AlGaSc<sub>2</sub>N<sub>4</sub> in I-4, No. 82 by MACE-MPA-0 (machine-learned potential) → lowest ω<sub>opt</sub>(Γ) (< 0 if imaginary) 196.5 cm⁻¹
Pr2GaSbO7 in Imma by r²SCAN → m*<sub>h</sub>,a 2.5 m_e, hole effective mass along [010] 3.2 m_e, c-axis hole mass m<sub>h</sub>,c 6.7 m_e